Calculated properties

## orthorhombic Ag<sub>2</sub>GeSiTe<sub>4</sub> (space group No. 42), negative charge carriers (e⁻)
HSE06+SOC results
S at carrier concentration 1e+18 cm⁻³ and T = 600 K: -352 uV/K
S at carrier concentration 1e+19 cm⁻³ and T = 600 K: -224 uV/K
S at carrier concentration 1e+20 cm⁻³ and T = 600 K: -97 uV/K

## monoclinic Cs<sub>2</sub>H<sub>6</sub>TeO<sub>6</sub>Cl<sub>2</sub> (space group No. 14), negative charge carriers (e⁻)
r2SCAN+SOC results
S at carrier concentration 1e+18 cm⁻³ and T = 600 K: -566 uV/K
S at carrier concentration 1e+19 cm⁻³ and T = 600 K: -369 uV/K
S at carrier concentration 1e+20 cm⁻³ and T = 600 K: -181 uV/K
S at carrier concentration 1e+21 cm⁻³ and T = 600 K: -34 uV/K